Q: What does r2SCAN meta-GGA give for ScPaVO6 [C2]?
A: The per-atom electron population of the occupied V(3d) states is 2.9, the mean energy of the filled vanadium 3d states measured from the valence band edge is -3.79 eV, the per-atom electron population of the occupied O(2p) states is 4.8 and the mean energy of the filled oxygen 2p states measured from the valence band edge is -3.80 eV.

Q: What does r2SCAN meta-GGA give for Y2BiIrO8 [Cmmm]?
A: The average on-site plus induced spin moment μ_s per Ir is 2 μ_B.

Task: estimate the r2SCAN meta-GGA result for Bi1 Ga1 In5 [P4/mmm, no. 123].
Answer: average Bader volume per In atom 26.9 Å^3, average Bader volume per Ga atom 22.1 Å^3 and average Bader volume per Bi atom 32.1 Å^3

Q: What does r2SCAN+U+rVV10 give for Cl6 Mn1 V1 [P1, no. 1]?
A: The per-atom electron population of the occupied Mn(3d) states is 5.1, the mean energy of the filled manganese 3d states measured from the valence band edge is -4.02 eV, the per-atom electron population of the occupied V(3d) states is 3.4, the mean energy of the filled vanadium 3d states measured from the valence band edge is -2.00 eV, the per-atom electron population of the occupied Cl(3p) states is 5.4 and the mean energy of the filled chlorine 3p states measured from the valence band edge is -2.70 eV.

Q: What does r2SCAN meta-GGA give for Mg1 Np1 O6 Y1 [P-31c, no. 163]?
A: The formation energy per atom is -3.07 eV atom⁻¹.

Task: estimate the r2SCAN meta-GGA result for La1 Pd4 Te2 [P4_2/mnm, no. 136].
Answer: ε′(633 nm) 1.8 and imaginary part of the dielectric function at 633 nm 17

Task: estimate the WC result for RbBrF6 [R-3m] (+3% biaxial strain in the (10-10) plane).
Answer: E_strained − E_unstrained 2.495 meV/atom and average in-plane stress (tensile positive) 0.760 GPa

Q: What does r2SCAN+rVV10 shifted to the HSE06 gap give for C6H6O2S [P2_1/c, no. 14]?
A: The long-wavelength limit of the optical refractive index n_∞ is 1.94, the electronic dielectric constant is 3.76, the refractive index at 589 nm is 2.08, the Δn(λ → ∞) is 0.241, the birefringence (λ = 589 nm) is 0.394 and the Abbe's number is 6.8.

Q: What does rVV10 give for tetragonal BiOBr [P4/nmm]?
A: The highest Γ-point phonon frequency of the simulation cell is 457.2 cm⁻¹.

Task: estimate the r2SCAN+U result for O24 P6 Ti1 V3 [R3, no. 146].
Answer: energy above the ground-state hull 29 meV/atom and crystal density 2.94 g/cc

Q: What does r2SCAN+rVV10 with HSE06 band edges give for I on Se's site in Ge4Se9 [Pca21] (site 4a at 0.15 0.3 0.09, in the growth that favours it most)?
A: The formation energy with the Fermi level at midgap is 2.07 eV.

Q: What does HSE06 hybrid DFT give for wurtz-kesterite Ag2CdSnS4?
A: The computed energy gap is 1.58 eV.

Task: estimate the MACE-MPA-0 (machine-learned potential) result for C4 Nb1 Si3 [Cm, no. 8].
Answer: formation energy per atom -0.01 eV atom⁻¹

Task: estimate the r2SCAN+rVV10 with HSE06 band edges result for Li on Zn's site in ZnAs2O4 [P21/c] (in the growth that favours it most) (remark: further charges may be stable).
Answer: formation energy with the Fermi level at midgap 0.39 eV

Q: What does r2SCAN with HSE06 band edges give for Ge on the Ta site in B-tantalum pentoxide [C2/c, no. 15]?
A: The transition level ε(+/0) measured from the VBM is 0.55 eV, the transition level ε(+/0) measured down from the CBM is 4.14 eV, the transition level ε(0/−) measured from the VBM is 1.04 eV and the transition level ε(0/−) measured down from the CBM is 3.65 eV.

Q: What does r2SCAN meta-GGA give for Cu1 Rh2 V1 [P4/mmm, no. 123]?
A: The formation energy per atom is -0.28 eV atom⁻¹.

Task: estimate the r2SCAN+D3(BJ) result for a sheet of S5 Se1 Sn2 Zr1 [Cm, no. 8] (2 layers).
Answer: directional harmonic mean hole mass ⟨1/m_h*⟩⁻¹ 0.306 m_0

Task: estimate the DFT (PBEsol) result for Co4 Fe1 Ni4 [I4/mmm, no. 139].
Answer: λ_ep (minority spin) 0.44 and spin-resolved λ_tr for the minority channel 0.48

Q: What does r2SCAN meta-GGA give for Ag4 Al1 Sr2 Zn3 [P-4m2, no. 115]?
A: The bare plasma frequency ω_pl is 5.00 eV, the RMS Fermi velocity is 6.99 ×10⁵ m/s, the λ × ρ_0 is 14.7 ×10⁻¹⁶ Ω m², the minimum plasma frequency is 4.17 eV, the maximum plasma frequency is 5.37 eV and the resistivity scaling figure of merit ρλ for the best axis is 12.4 ×10⁻¹⁶ Ω m².

Q: What does HSE06 with spin–orbit coupling give for the interface of In0.1875Ga0.8125P0.8125Sb0.1875 with AlSb0.1875P0.8125, coherently strained to (001)-oriented GaAs?
A: The conduction band offset ΔE_c (positive if lower in In0.1875Ga0.8125P0.8125Sb0.1875) is -0.507 eV, the valence band offset ΔE_v (positive if lower in AlSb0.1875P0.8125) is 0.344 eV, the computed E_g(In0.1875Ga0.8125P0.8125Sb0.1875) is 1.684 eV and the computed E_g(AlSb0.1875P0.8125) is 1.522 eV.

Q: What does r2SCAN+U give for F4 O1 V2 [C2/c, no. 15]?
A: The bandgap pressure coefficient α_P is 3.1 meV/GPa, the computed slope of E_g versus the natural logarithm of volume is -0.25 eV, the computed rate of change of the minimum vertical gap with the natural logarithm of volume is -0.28 eV, the logarithmic volume derivative of the magnetic moment is 0.17 and the inverse volume compressibility is 80.7 GPa.

Q: What does DFT (PBEsol) give for Hf2SnAs3 [P-4m2]?
A: The basal-plane ρλ is 16.94 10⁻¹⁶ Ω m², the ρλ figure of merit for c-axis transport is 40.04 10⁻¹⁶ Ω m², the Hill-averaged Poisson ratio is 0.303, the speed of sound (longitudinal, polycrystalline) is 4.307 km s⁻¹, the polycrystalline transverse sound velocity is 2.289 km s⁻¹ and the Debye characteristic temperature from elastic data is 282.4 K.

Task: estimate the HSE06 hybrid DFT result for Ga3BN4 [Cm].
Answer: computed energy gap 3.67 eV

Q: What does r2SCAN+rVV10 with HSE06 band edges give for As on Se's site in Rb4Th2(P2Se6)3 [P-1] (site 2i at 0.11 0.27 0.83)?
A: The transition level ε(+/0) measured from the VBM is 0.83 eV, the transition level ε(+/0) measured down from the CBM is 1.51 eV, the transition level ε(0/−) measured from the VBM is 1.02 eV and the transition level ε(0/−) measured down from the CBM is 1.32 eV.

Task: estimate the HSE06+D3 result for a sheet of Hf2 S4 Se2 Zr1 [C2, no. 5] (2 layers).
Answer: cleaving energy 0.25 J m⁻²

Task: estimate the r2SCAN+rVV10 result for fcc Pb(100) on a monoclinic HfZrO4(001) [ferroelectric hafnia (100)] substrate.
Answer: shortest interfacial contact distance 2.91 Å and dipole potential step across the interface -0.634 eV

Q: What does r2SCAN with spin–orbit coupling give for Cr4Ga2CN [P-3m1]?
A: The magneto-crystalline anisotropy energy density K_MCA is 0.62 MJ/m³ and the magnetic anisotropy energy (MAE) is 0.090 meV per magnetic atom.

Task: estimate the rVV10 result for VTi2Se4Te2 [C2/m].
Answer: formation energy per atom -0.78 eV atom⁻¹

Task: estimate the HSE12s result for Cl6 Mg2 Pb1 [P-31m, no. 162].
Answer: onset energy of strong light absorption (abs. coeff. 10/μm) 5.333 eV, reflectivity at 589 nm 9.283 %, refractive index at 589 nm 1.876, extinction coefficient k at 589 nm 0.000, refractive index at 193 nm 2.500 and extinction coefficient k at 193 nm 0.850

Q: What does HSE06 with spin–orbit coupling give for holes in monoclinic cobalt diarsenide?
A: The Seebeck coefficient at 300 K and a carrier concentration of 1e+18 cm⁻³ is 446 uV/K, the Seebeck coefficient at 300 K and a carrier concentration of 1e+19 cm⁻³ is 263 uV/K, the Seebeck coefficient at 300 K and a carrier concentration of 1e+20 cm⁻³ is 112 uV/K and the Seebeck coefficient at 300 K and a carrier concentration of 1e+21 cm⁻³ is 46 uV/K.

Task: estimate the Boltzmann equation in the hybrid HSE06 result for Cd1 Hg2 S3 [Cc, no. 9] (temperature: 300).
Answer: average lattice thermal conductivity at 300 K from the Boltzmann transport equation (HSE06) 1.18 W/(m K), phonon thermal conductivity κ_ph in the direction where it is lowest, from the Boltzmann equation with HSE06 at 300 K 1.08 W/(m K), lattice thermal conductivity anisotropy ratio κ_max/κ_min at 300 K (BTE, HSE06) 1.16 and phonon ⟨Γ/ω⟩ at 300 K (HSE06, BTE) 4.19 %

Task: estimate the PET-OMat-S (machine-learned potential) result for Al2 Ga1 Ti2 W1 [C2/m, no. 12].
Answer: average volume per atom 16.3 Å³ per atom